DFT results

Formula & Space group & System & measured & Method & B_0 [GPa] \\
\hline
nickel dioxide & No. 186 & - & - & r2SCAN+rVV10 & 86 \\
indium gallium nitride (InGa2N3) & No. 119 & - & - & PBEsol & 167 \\
bcc lithium & - & 2 GPa & Li (Im-3m) at ambient pressure: bulk modulus 11.5 GPa (compressibility) & PBE & 20 \\
RbP2N3S & No. 12 & - & - & r2SCAN+rVV10 & 37 \\
calcium palladium antimonide (CaPdSb) & No. 194 & - & - & r²SCAN & 61 \\
Sc-Ni-Al compound ScNi2Al3 & No. 191 & - & - & r²SCAN & 130 \\
Sc3Si5 & P-62m & - & - & r²SCAN & 102 \\
pyrite-type ruthenium diselenide & - & 4.5 GPa & - & PBEsol & 183 \\
rock-salt KCl & Fm-3m & - & bulk modulus 17.4 GPa (NaCl structure, 298 K, adiabatic) & LDA & 25 \\
CdZn2S2Se & I-4m2 & - & - & PBEsol & 68 \\
CaAlSiH & P3m1 & -3% biaxial strain in the (0001) plane & - & PBEsol & 68 \\
fluorite-type SrCl2 & Fm-3m & - & bulk modulus 37.04 GPa (fluorite, single crystal, 300 K, isothermal, resonance) & LDA & 44 \\
Co2Pd2Ni & R3m & - & - & PET-OMat-S (machine-learned potential) & 184 \\
Zr2SbAs & No. 160 & - & - & r²SCAN & 112 \\
protactinium tin antimonide (PaSnSb) & No. 129 & - & - & r2SCAN+rVV10 & 91 \\
rock salt tin antimonide & - & - & - & PBEsol & 59 \\
niobium molybdenum nitride (Nb3MoN4) & No. 187 & - & - & SevenNet-0 (machine-learned potential) & 278 \\
La-Sn-Pb compound LaSnPb2 & No. 123 & - & - & PET-OMAD-S (machine-learned potential) & 48 \\
antifluorite magnesium plumbide & - & - & bulk modulus 38.6 GPa (Voigt average from measured stiffnesses) & PBEsol & 39 \\
lithium yttrium selenide (LiYSe2) & No. 166 & - & - & PET-OMAD-S (machine-learned potential) & 43 \\
Cs2AgInCl6 double perovskite & Fm-3m & - & - & r²SCAN & 30 \\
galena (lead sulfide) & No. 225 & 2 GPa & PbS (cubic, Fm-3m) at ambient pressure: bulk modulus 62 GPa (293 K, polycrystal average from single-crystal data) & PBEsol & 68 \\
Zr-Ni-Al compound ZrNiAl2 & No. 63 & - & - & r²SCAN & 139 \\
hafnium titanium nitride (HfTiN2) & No. 187 & - & - & MACE-MPA-0 (machine-learned potential) & 261 \\